Simulation summary

We ran DFT (PBE) on La2Ag4ZnGa [R-3m] and found that its unit cell volume (hexagonal axes, Z = 3) is 549.2 Å³. We ran vdW-DF-cx on LiAlSiO4 [I-4] and found that its unit cell volume is 163.3 Å³ and its number of atoms in the cell is 14.